According to r2SCAN meta-GGA, GeSi₂H (P1̄) has a calculated energy gap of 1.3 eV.
At the HSE06 hybrid DFT level, Y₂O₂(CN₂) (P3̄m1) shows a calculated energy gap of 5.2 eV.
According to HSE06 hybrid DFT, MgAl₂TiO₆ (R3) has a calculated energy gap of 5.2 eV.
At the r2SCAN meta-GGA level, Mo₃WRu₁₀Cu₂ (Imm2) shows a calculated energy gap of 0.0 eV.
According to r2SCAN meta-GGA, SrPdCu₂Ga₄ (R3̄m) has a calculated energy gap of 0.0 eV.
According to HSEsol, Hg₂ZnSe₃ (P3m1) (at p = 2 GPa) has a calculated energy gap of 0.4 eV.
According to HSE06 hybrid DFT, Ag₄Zn₂SnGeS₈ (P1) has a calculated energy gap of 2.0 eV.
According to HSE06 hybrid DFT, SnSb₂O₅ (Pnma) has a calculated energy gap of 2.3 eV.
According to HSE06 hybrid DFT, a HfTiV₂N₄(112̄0) slab (R3m) (7.5 Å thick) has a calculated energy gap of 0.0 eV.
At the PBEsol+DMFT level, Mo2N (P-31m) shows a calculated energy gap of 0.0 eV. In experiments on Mo2N (phase not stated), the band gap is 0 eV (a metal, no gap).
At the G0W0 with spin-orbit coupling level, Sr₄Bi₂O (I4mm) shows a calculated energy gap of 1.4 eV.
According to r2SCAN meta-GGA, NdPmO₂S (P3m1) (remark: 4f levels left out) has a calculated energy gap of 3.2 eV.
At the HSE06 hybrid DFT level, Sn₂TaNbTe₄ (P6̄m2) shows a calculated energy gap of 0.0 eV.
According to LC-ωPBE, MnAl2TiO6 (R3) (+1% biaxial strain in the (0001) plane) (remark: not the ground state) has a calculated energy gap of 8.8 eV.
At the HSE06 hybrid DFT level, rock-salt BaS (Fm3̄m) shows a calculated energy gap of 3.1 eV. In the lab, it shows a band gap of 3.78 eV.
According to HISS, kesterite Ag₂ZnSiS₄ (uniaxially strained by +1.6% along [110], zero transverse strain) has a calculated energy gap of 3.4 eV. As measured, unstrained Ag2ZnSiS4 (monoclinic, Pc) has a band gap of 3.28 eV (direct).